First-principles data

With DFT (r2SCAN), we obtain for Y2Zn3 (Immm) an optical absorption per unit volume of a small spherical particle in water between 400 and 700 nm of 27 μm²/μm³ and an optical absorption per unit volume of a small spherical particle in water between 700 and 1350 nm of 5.3 μm²/μm³.

Calculations on Bi6GaO12 (R-3) with DFT (r2SCAN) yield a volume of 14 Å3/atom.

Calculations on In2O3 (C2/m) (2 GPa) with DFT (r2SCAN) yield an electron effective mass of 0.16 m0. Experimentally, In2O3 (Ia-3) at ambient pressure has an electron mass of 0.3 m_e (crystalline).

With DFT (r2SCAN), we obtain for Ti2CuH2 (I4/mmm) an elastic constant C11 of 165 GPa, an elastic constant C12 of 142 GPa, an elastic constant C13 of 135 GPa, an elastic constant C33 of 153 GPa, an elastic constant C44 of 65.4 GPa and an elastic constant C66 of 59.1 GPa.

Calculations on Lu2Ru (I4/mcm) with DFT (r2SCAN) yield a volume of 22 Å3/atom.

Calculations on MnRh2Ga4 (P4/mmm) with PBEsol+DMFT yield a long-time d-shell moment in the paramagnet (maximum over sites) of 2.309 Bohr magnetons and a largest instantaneous d-electron local moment of 2.847 Bohr magnetons.

With DFT (r2SCAN), we obtain for Mg12In3Bi (P4/mmm) a computed band gap of 0.0 eV.

With DFT (r2SCAN), we obtain for Cd5ZnSSe5 (R3) (biaxial ε∥ = +1%, (0001) plane) a minimum optical phonon frequency ω_min at the Γ point (imaginary modes negative) of 37.88 cm^-1.

Calculations on amorphous Al87Y8Hf5 oxide with r²SCAN+rVV10 (remark: a learned potential made the glass) yield a density ρ of 3.753 g/cm³, a Young's modulus E of 151.746 GPa, a mean cation coordination number of 4.804, an avg. bond length of 1.880 Å and a formation energy E_f of -3.304 eV atom⁻¹.

With r²SCAN+U, we obtain for Sr2NiMoO6 (I4/m) (remark: without LO-TO splitting) an ω_max(Γ) of 819 cm^-1.

Calculations on Dy2AlGe2 (P4/mbm) with DFT (r2SCAN) yield a B0 of 87 GPa.

With DFT (r2SCAN), we obtain for BaAg3Ga2 (C2/m) an interband contribution to ε2 at 3 eV of 6.7 and an interband contribution to ε2 at 5 eV of 5.8.

Calculations on Sb vacancy in Ti2Ni2GaSb (I-42d) (in the growth that favours it most) with r²SCAN with HSE06 band edges (remark: further charges may be stable) yield an E_form at the VBM (q = +1) of 3.22 eV, an E_form at the VBM (q = 0) of 3.71 eV and an E_form at the VBM (q = -3) of 6.01 eV.

With PBEsol+D3(BJ), we obtain for C10H6Br2AgCl4N2 (P-1) (1 GPa) a computed band gap of 0.0 eV.

Calculations on VMoO5 (P4/n) with SCAN yield a ΔEf of -2.3 eV atom⁻¹.

Calculations on MnC6H2O4N2·2H2O (P-1) with hybrid DFT (HSE06) yield a computed band gap of 2.3 eV.

Calculations on Hf3ZrC2Se2 (P3m1) with DFT (r2SCAN) yield a mean Bader charge on hafnium atoms of 1.82 e, a mean Bader charge on zirconium atoms of 1.73 e, a mean Bader charge on carbon atoms of -2.27 e and a mean Bader charge on selenium atoms of -1.32 e.

Calculations on ScGaGe (Cmcm) with PET-MAD-S 1.6 (machine-learned potential) yield a B0 of 84 GPa.

Calculations on germanium on the nickel site in Ni2B (I4/mcm) (1 out of 16) with DFT (PBEsol) yield a DOS within ~0.4 eV of EF of 0.532 states/eV per atom.

Calculations on Ce2RhIn8 (P4/mmm) with DFT (r2SCAN) yield an average on-site force constant of Ce of 124 N/m, an average on-site force constant of Rh of 125 N/m and an average on-site force constant of In of 75 N/m.

Calculations on K4VBr6 (R-3c) with r²SCAN+U+rVV10 yield an occupation n_3p per K atom of 6.0, a band center ε_3p − E_VBM of occupied K states of -13.22 eV, an occupation n_3d per V atom of 3.6, a band center ε_3d − E_VBM of occupied V states of -0.68 eV, an occupation n_4p per Br atom of 5.7 and a band center ε_4p − E_VBM of occupied Br states of -2.48 eV.

With DFT (r2SCAN), we obtain for Cs2B12Cl12 (R-3) (at 300 K) an upper cut-off frequency enclosing 50% of the integrated spectral thermal conductivity κ(ω) of 19 cm^-1 and an upper cut-off frequency enclosing 90% of the integrated spectral thermal conductivity κ(ω) of 40 cm^-1.

With DFT (r2SCAN), we obtain for BaOsRuO6 (P312) a DOS within ~0.2 eV of EF of 0.554 states/eV per atom.

With DFT (PBEsol), we obtain for Nb2RuPt3 (R-3m) a DOS within ~0.4 eV of EF of 1.193 states/eV per atom.